DFT results

* matlockite-type CaHCl, holes: HSE06 + SOC maximum S²σ/τ at 300 K 11 ×10¹⁰ W/(m K² s), maximum S²σ/τ at 600 K 21 ×10¹⁰ W/(m K² s), maximum S²σ/τ at 900 K 29 ×10¹⁰ W/(m K² s)
* LiLa2HO3 (Immm, No. 71), conduction electrons: r2SCAN + SOC maximum S²σ/τ at 300 K 7.6 ×10¹⁰ W/(m K² s), maximum S²σ/τ at 600 K 17 ×10¹⁰ W/(m K² s), maximum S²σ/τ at 900 K 25 ×10¹⁰ W/(m K² s)